| crystal | space group | theory | remark | calculated band gap with spin-orbit coupling [eV] |
|---|---|---|---|---|
| orthorhombic La2Co2SnC | Immm, no. 71 | r2SCAN | - | 0.00 |
| BaNbTeO6 | P-31c | HSE06 | - | 0.00 |
| rhombohedral Na4PmTm3Te8 | R-3m, no. 166 | HSE06 | 4f levels left out | 1.47 |
| monoclinic Ag12AuV11F72 | P2/m, no. 10 | HSE06 | - | 1.90 |
| monoclinic HfZr2Fe4As4 | Pm, no. 6 | r2SCAN | - | 0.00 |
| NbNi2TeSe2 | P21/m | HSE06 | - | 0.00 |
| monoclinic CoTh4Se2S | P2/m, no. 10 | r2SCAN+rVV10 | - | 0.00 |
| tetragonal MnCo3Ir12 | P4/mmm, no. 123 | r2SCAN | - | 0.00 |